DFT results

| formula | symmetry | system | method | remark | result |
|---|---|---|---|---|---|
| Mn3Pd | P63/mmc | - | DFT-r2SCAN | - | magnetization M 0.87 μB/atom |
| La₄Bi₂SbAs | P2/m | - | r2SCAN+rVV10 | - | elastic stiffness C46 18.4 GPa |
| tetradymite-type Sb₂Te₂Se | R-3m | Sb-site vacancy, Δμ at the growth limit of lowest defect ΔHf | r2SCAN+rVV10 with HSE06 band edges | - | formation energy for EF in the middle of the band gap -0.02 eV |
| cubic TiC(100) deposited on tetragonal SnO(001) | - | - | r2SCAN+rVV10 with HSE06 band edges | this method failed a lab check: a barrier's change between two metals on one substrate | n-SBH -0.30 eV; p-SBH 0.54 eV |